DFT results

Task: estimate the r2SCAN result for CsCeCdSe3 (space group Cmcm).
Answer: unit cell volume (24 atoms) 817.4 Å³

Q: What does rigid-ion Morse (force field) give for γ-Ni2SiO4?
A: The unit cell volume is 530.1 Å³ and the number of atoms in the cell is 56.